Mn3Fe4Co in Pmm2; LDA; magnetic moment 0.00 μB/formula unit
ZrCuSi2 in P4/nmm; PBE; magnetic moment 0.00 μB/formula unit
Lu6V36C35 in C2/m; r2SCAN; magnetic moment 0.00 μB/formula unit
Ba3H2As4O14 in C2/c; r2SCAN; magnetic moment 0.00 μB/formula unit
TaV2SbO10 in P21/c; r2SCAN+rVV10; magnetic moment 0.00 μB/formula unit
Fe2RuIr in I4/mmm; r2SCAN; magnetic moment 0.00 μB/formula unit
PdPt4InSi in P4/mmm; r2SCAN; magnetic moment 0.00 μB/formula unit
Fe4PdMn4 in I4/mmm; r2SCAN (remark: another spin order may be lower); magnetic moment 27.14 μB/formula unit
TmV3O9 in C2/c; r2SCAN+U (remark: 4f moments left out); magnetic moment 0.00 μB/formula unit
KCrOsO6 in P312; PBEsol (remark: not the ground state); magnetic moment 2.03 μB/formula unit
AgAu3O6 in Pc; r2SCAN+rVV10; magnetic moment 0.00 μB/formula unit
NaLaO2 in I41/amd; r2SCAN+rVV10; magnetic moment 0.00 μB/formula unit
NaSrPd4Si4 in P4mm; r2SCAN; magnetic moment 0.00 μB/formula unit
FeCu in P4/mmm; r2SCAN; magnetic moment 2.9 μB/formula unit
Sc2TiInO6 in R3; LAK (remark: another spin order may be lower); magnetic moment 1.0 μB/formula unit
TiNi2In2 in P-3m1; r2SCAN; magnetic moment 0.00 μB/formula unit